Q: What does r2SCAN+U give for Ba5Sm8Mn4O21 (space group I4/m)?
A: The rms displacement along one axis at 0 K (Ba) is 0.039 Å, the rms displacement along one axis at 0 K (Sm) is 0.030 Å, the rms displacement along one axis at 0 K (Mn) is 0.041 Å and the rms displacement along one axis at 0 K (O) is 0.061 Å.

Task: estimate the r2SCAN result for BaZn2Si2 (space group I4/mmm).
Answer: rms displacement along one axis at 0 K (Ba) 0.037 Å, rms displacement along one axis at 0 K (Zn) 0.048 Å and rms displacement along one axis at 0 K (Si) 0.052 Å

Q: What does r2SCAN give for the calcium tungsten nitride Ca<sub>2</sub>WN<sub>3</sub> (space group P-1, no. 2)?
A: The rms displacement along one axis at 0 K (Ca) is 0.050 Å, the rms displacement along one axis at 0 K (W) is 0.029 Å and the rms displacement along one axis at 0 K (N) is 0.062 Å.

Task: estimate the r2SCAN+U+rVV10 result for the cesium cobalt chloride Cs<sub>3</sub>CoCl<sub>5</sub> (space group I4/mcm, no. 140).
Answer: rms displacement along one axis at 0 K (Cs) 0.051 Å, rms displacement along one axis at 0 K (Co) 0.052 Å and rms displacement along one axis at 0 K (Cl) 0.070 Å

Task: estimate the r2SCAN+rVV10 result for the barium gold arsenide Ba<sub>2</sub>AuAs (space group Fm-3m, no. 225).
Answer: rms displacement along one axis at 0 K (Ba) 0.043 Å, rms displacement along one axis at 0 K (Au) 0.045 Å and rms displacement along one axis at 0 K (As) 0.048 Å

Q: What does r2SCAN give for Ca3In2Si3O12 (space group Ia-3d)?
A: The rms displacement along one axis at 0 K (Ca) is 0.047 Å, the rms displacement along one axis at 0 K (In) is 0.032 Å, the rms displacement along one axis at 0 K (Si) is 0.039 Å and the rms displacement along one axis at 0 K (O) is 0.053 Å.

Q: What does r2SCAN give for the lithium ruthenium hydride Li<sub>4</sub>RuH<sub>6</sub> (space group R-3c, no. 167)?
A: The rms displacement along one axis at 0 K (Li) is 0.098 Å, the rms displacement along one axis at 0 K (Ru) is 0.038 Å and the rms displacement along one axis at 0 K (H) is 0.145 Å.

Q: What does r2SCAN+U give for BaFe2(P2O7)2 (space group C2/c)?
A: The rms displacement along one axis at 0 K (Ba) is 0.044 Å, the rms displacement along one axis at 0 K (Fe) is 0.040 Å, the rms displacement along one axis at 0 K (P) is 0.040 Å and the rms displacement along one axis at 0 K (O) is 0.059 Å.